First-principles data

When Pt<sub>Pd</sub> in MoSi2-type PdTi<sub>2</sub> (1 out of 9) is calculated with r²SCAN, the substitutional energy is -0.97 eV.

When ordered GeSe<sub>0.25</sub>S<sub>0.75</sub> (Pm) is calculated with HSE06 + SOC, the Seebeck coefficient along the maximum-conductivity direction at zero doping and T = 600 K is -227 uV/K, the Seebeck coefficient along the maximum-conductivity direction at zero doping and T = 900 K is -101 uV/K, the thermoelectric power of the undoped crystal along its second-best conducting axis at 600 K is 130 uV/K, the thermoelectric power of the undoped crystal along its second-best conducting axis at 900 K is 23 uV/K and the zero-doping Seebeck coefficient at 900 K in the third most conductive principal direction is -134 uV/K.